L12 CuPt3 [Pm-3m] / r²SCAN / interband imaginary permittivity ε″ at 0.5 eV: 102 / interband imaginary permittivity ε″ at 0.75 eV: 100 / interband imaginary permittivity ε″ at 1 eV: 62 / interband imaginary permittivity ε″ at 1.25 eV: 34 / interband imaginary permittivity ε″ at 1.5 eV: 26 / interband imaginary permittivity ε″ at 2 eV: 23